formula, space group, case, method, result
technetium rhodium antimonide (TcRhSb2), P2_1/c, element: Sb, "a learned potential, harmonic, on a structure that the potential relaxed and DFT didn't", "first phononic band gap edge ratio from a machine-learned interatomic potential (upper/lower, 1 when there is no gap) 1; vibrational zero-point energy calculated with a machine learning force field 28.6 meV per atom; vibrational entropy at 298 K by a learned potential 140.8 J/(mol K); Sb phonon band center (MLIP) 150 1/cm; √⟨u²⟩ per Cartesian direction for Sb at T = 298 K (machine-learned force field) 0.074 angstrom"
YNbN2I2, P2_1/m, -, "PET-MAD, harmonic (on a structure that the potential relaxed and DFT didn't)", "first phononic band gap edge ratio from a machine-learned interatomic potential (upper/lower, 1 when there is no gap) 1.06; vibrational zero-point energy calculated with a machine learning force field 49.7 meV per atom; vibrational entropy at 298 K by a learned potential 186.6 J/(mol K); lattice specific heat C_v at 298 K (harmonic phonons, ML potential) 124.8 J/(mol K)"
lithium magnesium iron fluoride (LiMgFeF6), Cmmm, -, "PET-OMat, harmonic, on a structure that the potential relaxed and DFT didn't", "first phononic band gap edge ratio from a machine-learned interatomic potential (upper/lower, 1 when there is no gap) 1; vibrational zero-point energy calculated with a machine learning force field 54.1 meV per atom; vibrational entropy at 298 K by a learned potential 196.2 J/(mol K)"
CsYCN2F2, Pnma, -, "a learned potential, harmonic, on a structure that the potential relaxed and DFT didn't", "first phononic band gap edge ratio from a machine-learned interatomic potential (upper/lower, 1 when there is no gap) 1.03; vibrational zero-point energy calculated with a machine learning force field 70.0 meV per atom; vibrational entropy at 298 K by a learned potential 211.4 J/(mol K)"
potassium sodium tin oxide (KNaSn2O3), R32, -, "a learned potential, harmonic, on a structure that the potential relaxed and DFT didn't", "first phononic band gap edge ratio from a machine-learned interatomic potential (upper/lower, 1 when there is no gap) 1.43; vibrational zero-point energy calculated with a machine learning force field 45.1 meV per atom; vibrational entropy at 298 K by a learned potential 206.5 J/(mol K)"
plutonium niobium oxide (PuNb2O6), Pmc2_1, -, "PET-OMat, harmonic, on a structure that the potential relaxed and DFT didn't", "first phononic band gap edge ratio from a machine-learned interatomic potential (upper/lower, 1 when there is no gap) 1.05; vibrational zero-point energy calculated with a machine learning force field 55.9 meV per atom; vibrational entropy at 298 K by a learned potential 208.8 J/(mol K)"
cesium strontium arsenide (CsSrAs), P4/nmm, element: Sr, "PET-OMAD, harmonic (on a structure that the potential relaxed and DFT didn't)", "first phononic band gap edge ratio from a machine-learned interatomic potential (upper/lower, 1 when there is no gap) 1; vibrational zero-point energy calculated with a machine learning force field 16.5 meV per atom; vibrational entropy at 298 K by a learned potential 151.5 J/(mol K); lattice specific heat C_v at 298 K (harmonic phonons, ML potential) 73.5 J/(mol K); Sr phonon band center (MLIP) 110 1/cm; √⟨u²⟩ per Cartesian direction for Sr at T = 298 K (machine-learned force field) 0.134 angstrom"
BaRu4Sn2, I4/mcm, element: Sn, "PET-MAD, harmonic, on a structure that the potential relaxed and DFT didn't", "first phononic band gap edge ratio from a machine-learned interatomic potential (upper/lower, 1 when there is no gap) 1; vibrational zero-point energy calculated with a machine learning force field 24.5 meV per atom; vibrational entropy at 298 K by a learned potential 273.0 J/(mol K); Sn phonon band center (MLIP) 123 1/cm; average Sn force constant (MLIP) 125 N/m; √⟨u²⟩ per Cartesian direction for Sn at T = 0 K (machine-learned force field) 0.0378 angstrom"
aluminum tin tantalum oxide (AlSnTaO6), P4_2nm, -, "a learned potential, harmonic, on a structure that the potential relaxed and DFT didn't", "first phononic band gap edge ratio from a machine-learned interatomic potential (upper/lower, 1 when there is no gap) 1.03; vibrational zero-point energy calculated with a machine learning force field 77.6 meV per atom; vibrational entropy at 298 K by a learned potential 142.2 J/(mol K)"
rubidium potassium thallium chloride (Rb4K6Tl5Cl15), C2/m, -, "a learned potential, harmonic, on a structure that the potential relaxed and DFT didn't", "first phononic band gap edge ratio from a machine-learned interatomic potential (upper/lower, 1 when there is no gap) 1; vibrational zero-point energy calculated with a machine learning force field 18.4 meV per atom; vibrational entropy at 298 K by a learned potential 1407 J/(mol K)"
GeBr5Cl, P1, element: Cl, "PET-MAD, harmonic (on a structure that the potential relaxed and DFT didn't)", "first phononic band gap edge ratio from a machine-learned interatomic potential (upper/lower, 1 when there is no gap) 1.17; vibrational zero-point energy calculated with a machine learning force field 22.0 meV per atom; vibrational entropy at 298 K by a learned potential 359.1 J/(mol K); lattice specific heat C_v at 298 K (harmonic phonons, ML potential) 166.6 J/(mol K); Cl phonon band center (MLIP) 141 1/cm"
sodium lithium iodide (NaLiI2), Pmn2_1, -, "PET-MAD, harmonic (on a structure that the potential relaxed and DFT didn't)", "first phononic band gap edge ratio from a machine-learned interatomic potential (upper/lower, 1 when there is no gap) 1.3; vibrational zero-point energy calculated with a machine learning force field 22.4 meV per atom; vibrational entropy at 298 K by a learned potential 186.0 J/(mol K); lattice specific heat C_v at 298 K (harmonic phonons, ML potential) 95.6 J/(mol K)"
calcium tantalum hydride (CaTa3H6), P-4m2, element: H, "PET-MAD, harmonic (on a structure that the potential relaxed and DFT didn't)", "first phononic band gap edge ratio from a machine-learned interatomic potential (upper/lower, 1 when there is no gap) 3.61; vibrational zero-point energy calculated with a machine learning force field 151.5 meV per atom; vibrational entropy at 298 K by a learned potential 152 J/(mol K); lattice specific heat C_v at 298 K (harmonic phonons, ML potential) 109 J/(mol K); H phonon band center (MLIP) 1259 1/cm"
ZrSe2S, Pnma, -, "a learned potential, harmonic, on a structure that the potential relaxed and DFT didn't", "first phononic band gap edge ratio from a machine-learned interatomic potential (upper/lower, 1 when there is no gap) 1.04; vibrational zero-point energy calculated with a machine learning force field 34.8 meV per atom; vibrational entropy at 298 K by a learned potential 129.2 J/(mol K)"
RbGaH2, Cmcm, -, "a learned potential, harmonic, on a structure that the potential relaxed and DFT didn't", "first phononic band gap edge ratio from a machine-learned interatomic potential (upper/lower, 1 when there is no gap) 1.1; vibrational zero-point energy calculated with a machine learning force field 98.5 meV per atom; vibrational entropy at 298 K by a learned potential 101.6 J/(mol K)"
zirconium tantalum hydride (ZrTa4H5), Cccm, element: H, "a learned potential, harmonic, on a structure that the potential relaxed and DFT didn't", "first phononic band gap edge ratio from a machine-learned interatomic potential (upper/lower, 1 when there is no gap) 3.98; vibrational zero-point energy calculated with a machine learning force field 139.4 meV per atom; vibrational entropy at 298 K by a learned potential 183 J/(mol K); H phonon band center (MLIP) 1352 1/cm; √⟨u²⟩ per Cartesian direction for H at T = 298 K (machine-learned force field) 0.124 angstrom"
Li2IrPd, R-3m, -, "a learned potential, harmonic, on a structure that the potential relaxed and DFT didn't", "first phononic band gap edge ratio from a machine-learned interatomic potential (upper/lower, 1 when there is no gap) 1; vibrational zero-point energy calculated with a machine learning force field 46.6 meV per atom; vibrational entropy at 298 K by a learned potential 106.4 J/(mol K)"
potassium zinc telluride (K2ZnTe2), I4/mmm, -, "PET-MAD, harmonic (on a structure that the potential relaxed and DFT didn't)", "first phononic band gap edge ratio from a machine-learned interatomic potential (upper/lower, 1 when there is no gap) 1.1; vibrational zero-point energy calculated with a machine learning force field 17.7 meV per atom; vibrational entropy at 298 K by a learned potential 254.0 J/(mol K); lattice specific heat C_v at 298 K (harmonic phonons, ML potential) 121.5 J/(mol K)"
sodium zinc fluoride (NaZnF3), R3, -, "a learned potential, harmonic, on a structure that the potential relaxed and DFT didn't", "first phononic band gap edge ratio from a machine-learned interatomic potential (upper/lower, 1 when there is no gap) 1.09; vibrational zero-point energy calculated with a machine learning force field 44.2 meV per atom; vibrational entropy at 298 K by a learned potential 137.0 J/(mol K)"
GaPH2Br2, Imm2, -, "a learned potential, harmonic, on a structure that the potential relaxed and DFT didn't", "first phononic band gap edge ratio from a machine-learned interatomic potential (upper/lower, 1 when there is no gap) 1.5; vibrational zero-point energy calculated with a machine learning force field 98.2 meV per atom; vibrational entropy at 298 K by a learned potential 176.4 J/(mol K)"
HfRuH3, Cmcm, element: H, "PET-OMat, harmonic (on a structure that the potential relaxed and DFT didn't)", "first phononic band gap edge ratio from a machine-learned interatomic potential (upper/lower, 1 when there is no gap) 2.91; vibrational zero-point energy calculated with a machine learning force field 132.1 meV per atom; vibrational entropy at 298 K by a learned potential 79.5 J/(mol K); lattice specific heat C_v at 298 K (harmonic phonons, ML potential) 63.5 J/(mol K); H phonon band center (MLIP) 1089 1/cm; √⟨u²⟩ per Cartesian direction for H at T = 298 K (machine-learned force field) 0.140 angstrom"
KGe5P7, Pmc21, -, "a learned potential, harmonic, on a structure that the potential relaxed and DFT didn't", "first phononic band gap edge ratio from a machine-learned interatomic potential (upper/lower, 1 when there is no gap) 1.03; vibrational zero-point energy calculated with a machine learning force field 44.5 meV per atom; vibrational entropy at 298 K by a learned potential 360 J/(mol K)"
La3BS6, Cmc2_1, -, "a learned potential, harmonic, on a structure that the potential relaxed and DFT didn't", "first phononic band gap edge ratio from a machine-learned interatomic potential (upper/lower, 1 when there is no gap) 1.09; vibrational zero-point energy calculated with a machine learning force field 43.3 meV per atom; vibrational entropy at 298 K by a learned potential 287 J/(mol K)"
barium mercury selenide (BaHg4Se5), P-4m2, element: Ba, "PET-MAD, harmonic (on a structure that the potential relaxed and DFT didn't)", "first phononic band gap edge ratio from a machine-learned interatomic potential (upper/lower, 1 when there is no gap) 1; vibrational zero-point energy calculated with a machine learning force field 17.6 meV per atom; vibrational entropy at 298 K by a learned potential 506 J/(mol K); lattice specific heat C_v at 298 K (harmonic phonons, ML potential) 244 J/(mol K); Ba phonon band center (MLIP) 66 1/cm"